First-principles data

Task: estimate the PET-OMat-S (machine-learned potential) result for a freestanding sheet of Li3AlGa2S6 (lithium aluminum gallium sulfide).
Answer: average in-plane Young's modulus of the sheet 42.12 N/m